Computed values

HSE06 with spin–orbit coupling gives holes in Sr3Al2MoO9 (space group P-3m1) a thermoelectric power at 600 K and a carrier density of 1e+18 cm⁻³ of 760 μV K⁻¹, a thermoelectric power at 600 K and a carrier density of 1e+19 cm⁻³ of 562 μV K⁻¹, a thermoelectric power at 600 K and a carrier density of 1e+20 cm⁻³ of 369 μV K⁻¹ and a thermoelectric power at 600 K and a carrier density of 1e+21 cm⁻³ of 201 μV K⁻¹.
r2SCAN meta-GGA gives Rb2RhAgH6 (space group P-3m1, no. 164) a formation enthalpy of -0.30 eV atom⁻¹.
r2SCAN meta-GGA predicts that Sc8C3NS4 (space group R-3m, no. 166) has a bulk modulus B of 137 GPa.
r2SCAN+rVV10 predicts that CsICl6 (space group C2/c, no. 15) has a conduction-band density-of-states effective mass of 4.3 m_0, a N_c at 300 K of 2.2e+20 cm^-3, an energy offset of the second conduction band from the first of 0.00 eV, a valence-band hole effective mass of 2.5 m_0, a density of states effective mass of holes of 2.3 m_0 and a N_V (300 K) of 8.6e+19 cm^-3.
GGA-PBEsol predicts that B2SbAs (space group P-4m2, no. 115) has a bulk modulus B of 121 GPa.
r2SCAN meta-GGA predicts that Sr2Pd4Zn3Ge (space group P-4m2, no. 115) has an unscreened Drude plasma energy of 4.17 eV, an unscreened plasma energy (minimum over polarisation directions) of 2.72 eV, a lowest-energy plasmon of 11.14 eV, a quasi-static Q_LSPR (−ε_1/ε_2) at 633 nm of 0.82, an absorptance averaged over the solar spectrum in the opaque limit of 33 % and a luminous transmittance of a 10 nm thick film of 35 %.
r2SCAN+rVV10 predicts that the TiSi(001) (FeB structure)–Na(110) interface has a separation work of 1.06 J/m^2, a work of adhesion W_ad (at most 2γ_metal) of 0.53 J/m^2, a contact angle of 0 ° and a separation between the metal and substrate slabs of 2.27 angstrom.
r2SCAN meta-GGA gives Cs4Na2Gd2H3F9 (space group Pm-3m, no. 221) a formation enthalpy of -2.75 eV atom⁻¹.
HSE06 hybrid DFT predicts that ordered Na0.5Li0.5LaS2 (space group Imma, no. 74) has a calculated minimum direct band gap of 3.16 eV and a calculated E_g (with SOC) of 3.13 eV.
r2SCAN meta-GGA gives Mg2Si5N8 (space group Cc) a high-frequency dielectric constant of 3.90, an ionic dielectric constant ε_ion of 5.54, a refractive index (RI) of 1.98, a n_max − n_min of 0.039, a below-gap reflectance of 0.107 and an electronic contribution to the polarizability of 19.8 Å³ per formula unit.
r2SCAN meta-GGA predicts that LaGeSbO6 (space group P312) has an average La vibrational frequency ω_av of 119 cm⁻¹, an average Ge vibrational frequency ω_av of 280 cm⁻¹, an average Sb vibrational frequency ω_av of 246 cm⁻¹ and an average O vibrational frequency ω_av of 462 cm⁻¹.
r2SCAN+rVV10 gives Im-3m Ir3Ge7(110) on Im-3m W(110) an ideal work of separation (W_sep) of 3.83 J/m^2, a shortest nearest-neighbour distance across the interface of 2.53 angstrom and a contact potential V_c of -0.151 eV.
r2SCAN meta-GGA gives La2CoRuSi2 (space group P-4m2, no. 115) an Im ε_inter at ħω = 0.5 eV of 40, an Im ε_inter at ħω = 0.75 eV of 24, an Im ε_inter at ħω = 1 eV of 32, an Im ε_inter at ħω = 1.25 eV of 28, an Im ε_inter at ħω = 1.5 eV of 22 and an Im ε_inter at ħω = 2 eV of 17.
r2SCAN meta-GGA predicts that K5Li2EuF10 (space group Pnma, no. 62) has an average K vibrational frequency ω_av of 138 cm⁻¹, an average Li vibrational frequency ω_av of 495 cm⁻¹, an average Eu vibrational frequency ω_av of 140 cm⁻¹ and an average F vibrational frequency ω_av of 234 cm⁻¹.
r2SCAN meta-GGA predicts that the (10-10) surface of Lu5Pb3 (space group P63/mcm) has a specific surface energy of 1.09 J/m^2.
HSE06 hybrid DFT predicts that Cu2MgSiSe2S2 (space group C2, no. 5) has a calculated minimum direct band gap of 2.49 eV and a calculated E_g (with SOC) of 2.48 eV.
r2SCAN meta-GGA gives PbLa4Se3 (space group I4/mmm, no. 139) a magnetic moment per atom of 0.00 μB/atom.
r2SCAN+rVV10 gives AgCuCl6 (space group P-1) a CBM effective mass of 3.60 m_0.
r2SCAN meta-GGA predicts that Ba2(NO3)(OH)3 (space group P-62m, no. 189) has a bulk modulus B of 49 GPa.
r2SCAN with spin–orbit coupling predicts that TiFe3Rh4 (space group P4/mmm, no. 123) has a magnetic anisotropy constant K of -0.37 MJ/m³, a magnetocrystalline anisotropy (MCA) of -0.084 meV per magnetic atom and a spin part of the magnetisation of 1.40 T.
r2SCAN+rVV10 gives Rb3Bi2InS6 (space group C2/m, no. 12) an average Rb Bader charge of 0.79 e, an average Bi Bader charge of 1.37 e, an average In Bader charge of 1.45 e and an average S Bader charge of -1.10 e.
r2SCAN meta-GGA predicts that BaInP (space group P3m1) has a frequency of the lowest Γ-point optical mode (negative values denote imaginary frequencies) of 88.95 cm⁻¹, a Tr(κ_L)/3 at 300 K of 3.306 W/(m K), a phonon thermal conductivity κ_ph in the plane normal to c at 300 K of 3.429 W/(m K), a lattice thermal conductivity parallel to c (300 K) of 3.061 W/(m K) and a κ_l,avg (300 K, no isotope scattering) of 3.314 W/(m K).
r2SCAN meta-GGA gives CaNi4Ge (space group Cmmm) a 400–700 nm absorption cross section per volume of a sphere in water in the small-particle limit of 22 μm²/μm³ and a 700–1350 nm absorption cross section per volume of a sphere in water in the small-particle limit of 4.7 μm²/μm³.
r2SCAN meta-GGA gives CaGa2SiO6 (space group C2/c) (remark: has imaginary modes; without LO-TO splitting) an ω_max(Γ) of 1053 cm⁻¹.